NiSn(BO3)2 (space group R-3)
functional: HSE06
calculated minimum direct energy gap: 5.34 eV
calculated electronic band gap Eg with SOC included: 5.08 eV

ScRhCu4 (space group F-43m), in the unit cell of TiRhCu4
functional: r²SCAN
intrinsic resistivity at 300 K: 21 micro-ohm cm

ordered CuGa0.5Al0.5O2 (space group P-3m1), vacant Cu site, at the chemical potential limit most favorable to the defect
functional: r2SCAN with HSE06 band edges
energy of defect formation with the Fermi level at the gap centre: 0.55 eV

VCd12 (space group Im-3)
functional: PBEsol
DOS within ~0.4 eV of EF: 0.484 states/eV per atom
DOS spin polarization near EF: 14.58 %
largest atomic spin magnetic moment: 2.337 μB

La2Al (space group Pnma)
functional: PET-OMat-S (machine-learned potential)
lowest q = 0 optical phonon frequency ν_opt (minus sign if imaginary): 35.33 cm^-1

CaV3O(PO4)3 (space group P2_1)
functional: r2SCAN+U
Vzz at the Ca nucleus: -1.65 ×10²¹ V/m²
Ca-site field-gradient asymmetry parameter: 0.81
unsigned quadrupole coupling constant (QCC) of Ca: 1.63 MHz
frequency of the uppermost Ca NQR line: 0.325 MHz

InVO4 (space group I41/a)
functional: HSE06
calculated lowest direct band-gap energy E_dir: 3.348 eV

Gd2W2O9 (space group P-1)
functional: r²SCAN
specific heat at constant volume at 298 K: 0.296 kJ/(kg K)

Cr6US8 (space group R-3)
functional: r²SCAN
calculated energy band gap: 0.0 eV

Mn2Co4Zn2C (space group I4/mmm)
functional: r²SCAN
imaginary part of the dielectric constant due to interband transitions at 0.5 eV: 44
imaginary part of the dielectric constant due to interband transitions at 0.75 eV: 26
imaginary part of the dielectric constant due to interband transitions at 1 eV: 27
imaginary part of the dielectric constant due to interband transitions at 1.25 eV: 39
imaginary part of the dielectric constant due to interband transitions at 1.5 eV: 29
imaginary part of the dielectric constant due to interband transitions at 2 eV: 22

ordered In0.5Ga0.5BO3 (space group R-3)
functional: r²SCAN
mass density: 5.29 g/cm³
E_hull (compound itself excluded from the hull): -2 meV/atom
cohesive energy Ec: 5.78 eV atom⁻¹

Ba2LaRh (space group R3m)
functional: r²SCAN
real part ε1 of the complex permittivity for 633 nm light: 0.14
ε″(633 nm): 12